With r²SCAN, we obtain for AlIn5Ca6 in Cmmm a g(E_F) of 0.42 per eV per atom.